Computed values

We ran r2SCAN+rVV10 on Sc2TeSe (space group R3m) and found that its heat of formation is -1.60 eV atom⁻¹.

We ran r2SCAN+rVV10 on AgS2O6F2 (space group No. 2) and found that its K_0 is 20 GPa.

We ran DFT-r2SCAN on Zn2CaBa (space group No. 123) and found that its colour parameter L* is 82, its CIELAB red-green coordinate a* is -3, its CIELAB yellow-blue coordinate b* is 13 and its metric chroma C*_ab is 13.

When Pa4Li3KO12 (space group No. 204) is calculated with r2SCAN shifted to the HSE06 gap, the lowest photon energy with direct absorption coefficient α_dir ≥ 10 μm⁻¹ is 5.75 eV, the direct absorption coefficient at 589 nm is 0.00 per μm and the ideal PCE at 0.5 μm absorber thickness (direct transitions only) is 0.0 %.

When Al3PAs2 (space group I-4m2) is calculated with SG4, the K_0 is 79 GPa.

We ran r2SCAN+rVV10 on RhBaB (space group No. 129) and found that its V_zz(Rh) is 10.1 ×10²¹ V/m², its quadrupole asymmetry parameter for rhodium is 0.00, its V_zz(B) is 0.74 ×10²¹ V/m², its quadrupole asymmetry parameter for boron is 0.00 and its abs(C_Q) for B is 0.722 MHz.

When CrTlBr4 (space group No. 15) is calculated with r2SCAN+U+rVV10, the average Bader charge of Tl is 0.71 e, the average Bader charge of Cr is 1.49 e and the average Bader charge of Br is -0.55 e.

When γ-Ge3N4 (space group Fd-3m) is calculated with HSEsol, the C33 is 439 GPa, the C44 is 254 GPa and the C66 is 254 GPa.

When CdK2BrCl3 (space group No. 8) is calculated with DFT-HSE06, the volume per atom is 30.0 Å³/atom.

We ran DFT-HSE06 on the hydrogen-vacancy pair (H_i–V_Sb) in cubic GaSb (remark: v_Sb–H_i can rearrange into a lower defect; shallow levels aren't counted) and found that its most positive stable net charge is 2 e.

We ran DFT-r2SCAN on Y6Si2AsSe3 (space group No. 12) and found that its V_zz(Si) is 0.17 ×10²¹ V/m², its quadrupole asymmetry parameter for silicon is 0.42, its V_zz(As) is 1.40 ×10²¹ V/m², its quadrupole asymmetry parameter for arsenic is 0.35, its abs(C_Q) for As is 10.5 MHz and its highest NQR transition frequency for As is 5.37 MHz.

We ran r2SCAN+U and HSE06 on Cr2FeO4 (space group No. 141) and found that its strongest IR peak position is 457 cm^-1, its intensity of the strongest IR band is 2388 km/mol, its total infrared absorption intensity is 5722 km/mol and its highest polar longitudinal optical phonon frequency is 708 cm^-1.

We ran DFT-r2SCAN on double perovskite Ba2LiIO6 and found that its shortest I–O bond length is 1.89 Å, its shortest Li–O bond length is 2.21 Å and its shortest Ba–O bond length is 2.90 Å.

When NbZr3As4 (310) (space group No. 221) is calculated with DFT-r2SCAN, the surface energy σ is 0.92 J/m^2.

We ran r2SCAN+rVV10 on the (100) surface of BiRhTe (space group P213) and found that its VBM depth below vacuum is 4.73 eV.

When Bi2CaO6 (space group No. 162) (+1% biaxial strain in the (0001) plane, other dimensions held) is calculated with DFT-r2SCAN, the min. optical phonon freq. at Γ (imag. as negative) is 76.27 cm^-1.

When Ba2SrCaAu (space group P4/mmm) is calculated with DFT-r2SCAN, the 5p orbital population per Ba atom (occupied states) is 6.0, the normalized first moment of the occupied Ba 5p projected density of states about E_F is -14.54 eV, the 5d orbital population per Au atom (occupied states) is 9.8 and the normalized first moment of the occupied Au 5d projected density of states about E_F is -5.07 eV.

We ran r2SCAN shifted to the HSE06 gap on AlGa3N4 (space group No. 8) and found that its long-wavelength refractive index is 2.16, its electronic part of the relative permittivity (ε_el) is 4.67, its refractive index n (λ = 589 nm) is 2.22, its long-wavelength birefringence is 0.029, its birefringence (λ = 589 nm) is 0.033 and its constringence is 29.

When CoSbS (space group No. 61) is calculated with r2SCAN shifted to the HSE06 gap, the n_a(589 nm) is 5.25, the refractive index n_b at 589 nm is 5.99 and the refractive index along the c axis at 589 nm is 5.54.

When Ag2BaSiSeS3 (space group No. 8) is calculated with DFT-r2SCAN, the theoretical density is 4.84 g/cm³.

We ran DFT-r2SCAN on PaGeO4Cl (space group No. 12) and found that its V_zz(Pa) is -22.8 ×10²¹ V/m², its quadrupole asymmetry parameter for protactinium is 0.28, its V_zz(Ge) is 5.67 ×10²¹ V/m², its quadrupole asymmetry parameter for germanium is 0.08, its abs(C_Q) for Ge is 26.9 MHz and its highest NQR transition frequency for Ge is 4.47 MHz.

When ZnCaGe (space group No. 62) is calculated with DFT-r2SCAN, the mean Bader basin volume V_Bader of Ca is 14.0 Å^3, the mean Bader basin volume V_Bader of Zn is 18.1 Å^3 and the mean Bader basin volume V_Bader of Ge is 28.9 Å^3.

When AlCu3Ti2 (space group No. 194) is calculated with DFT-r2SCAN, the magnetisation μ_0M is 0.43 T and the electron spin polarisation at ε_F is 4 %.

We ran DFT-r2SCAN on Pt2IrRuLa6 (space group No. 146) and found that its partial DOS of La 5d states at E_F per eV and La atom is 0.67, its partial DOS of La 4f states at E_F per eV and La atom is 0.073, its partial DOS of Ru 4d states at E_F per eV and Ru atom is 0.22, its partial DOS of Ir 5d states at E_F per eV and Ir atom is 0.15 and its partial DOS of Pt 5d states at E_F per eV and Pt atom is 0.088.

We ran DFT-r2SCAN on IrRuF6 (space group No. 149) (at 600 K) and found that its phonon thermal conductivity in the a direction inside one 100 nm grain is 2.9 W/(m K), its phonon thermal conductivity in the b direction inside one 100 nm grain is 2.9 W/(m K) and its lattice contribution to the thermal conductivity along c within one grain of size 100 nm is 4.7 W/(m K).

We ran r2SCAN+rVV10 on WAg2Se4 (space group No. 121) and found that its electron affinity E_EA of the free-standing monolayer is 3.99 eV, its single-layer thickness (outermost atoms, center to center) is 2.98 Å, its relaxation strain of the exfoliated layer is -0.3 %, its bulk interlayer spacing is 5.19 Å and its min. interlayer contact length is 3.74 Å.

We ran DFT-r2SCAN on In3ZnAsTe4 (space group No. 1) (remark: signs depend on the cell's orientation) and found that its NLO coefficient d16 is 2.18 pm/V, its NLO coefficient d33 is -1.10 pm/V, its NLO coefficient d32 is 0.92 pm/V and its NLO coefficient d31 is 0.68 pm/V.

We ran DFT-r2SCAN on CuPSe (space group No. 62) and found that its interband contribution to ε_2 at 0.5 eV is 16, its interband contribution to ε_2 at 0.75 eV is 7.0, its interband contribution to ε_2 at 1 eV is 5.8, its interband contribution to ε_2 at 1.25 eV is 4.5, its interband contribution to ε_2 at 1.5 eV is 6.0 and its interband contribution to ε_2 at 2 eV is 6.4.

When CoNiKSe2 (space group No. 119) is calculated with DFT-PBEsol, the volume per atom is 19.4 Å³/atom.

We ran DFT-PBEsol on HfBaSe3 (space group No. 167) and found that its volume per atom is 27.2 Å³/atom.

When tetragonal ZrF4 is calculated with DFT-r2SCAN, the rms vibrational amplitude of zirconium along a single axis at T = 0 K is 0.032 Å and the rms vibrational amplitude of fluorine along a single axis at T = 0 K is 0.060 Å.

When MgCeKBr6 (space group No. 163) is calculated with r2SCAN+U, the n-type DOS effective mass is 32 m_e, the effective density of states at the conduction band edge at room temperature is 4.6e+21 cm^-3, the CB1–CB2 separation within the CBM spin channel is 0.00 eV, the energy distance to the bottom of the conduction band of opposite spin is 0.84 eV, the hole density-of-states effective mass is 24 m_e and the valence-band effective DOS at room temperature is 2.9e+21 cm^-3.